First-principles data

CTaV (space group R3m) / HSE / unit cell volume (hexagonal axes, 9 atoms) 111.0 Å³
CdPbSn2Te4 (space group Pmmm) / SevenNet-0 (machine-learned potential) / unit-cell volume (Z = 1) 259.7 Å³
ordered Ta2Se0.25S0.75 (space group I4mm) / r²SCAN+D3(BJ) / unit cell volume 416.1 Å³ / number of atoms in the cell 24
YCd2SbO6 (space group R3) / GGA-PBEsol / unit cell volume (hexagonal axes, Z = 3) 392.8 Å³
Cu21OTe16 (space group Pm) / r²SCAN / volume of the conventional unit cell (38 atoms) 789.3 Å³
Fe2Si2U (space group I4/mmm) / optB88-vdW (remark: doubtful: the cell isn't fully relaxed) / unit cell volume 144.5 Å³ / number of atoms in the cell 10
FeTe3O7Cl (space group P21/c) / r²SCAN+U+rVV10 / volume of the conventional unit cell (Z = 4) 798.7 Å³
CInNb2S2 (space group P-3m1) / optB86b-vdW / unit cell volume 212.2 Å³ / number of formula units Z 2 / volume per atom 17.68 Å³
MoReOsAl (space group F-43m) / r²SCAN / cell volume 231.8 Å³ / number of atoms in the cell 16
FeSi (space group P21/c) / SevenNet-l3i5 (machine-learned potential) / unit cell volume 88.06 Å³ / number of atoms in the cell 8 / volume per atom 11.01 Å³
ordered Ca0.5Sr0.5ZrO3 (space group Cmmm) / GGA-PBEsol / cell volume V (20 atoms) 268.6 Å³ / volume per atom 13.43 Å³
AuCuNNi2 (space group P4/mmm) / GGA-PBEsol / unit cell volume (5 atoms) 55.18 Å³ / volume per atom 11.04 Å³
cubic HfO2 (space group Fm-3m) / r²SCAN / volume of the conventional unit cell 127.5 Å³ / number of atoms in the cell 12 / volume per atom 10.62 Å³
GeRb2Sb2 (space group Ibam) / LDA / unit-cell volume (20 atoms) 747.8 Å³ / volume per atom 37.39 Å³
purple plague (Al2Au) / GGA-PBE / volume of the unit cell (12 atoms) 222.7 Å³
H5TcY2 (space group I4mm) / r²SCAN / cell volume V 179.2 Å³ / number of atoms in the cell 16